Simulation summary

crystal	space group	case	theory	electronic specific heat coefficient [mJ/(mol K²)]
TaTiBa<sub>2</sub>O<sub>6</sub>	P4/mmm	at the lattice parameters of Ba<sub>2</sub>AlTaO<sub>6</sub>	PBEsol+DMFT	6.90
Al<sub>4</sub>Rh<sub>2</sub>Ir	Cmmm	-	PBEsol+DMFT	6.594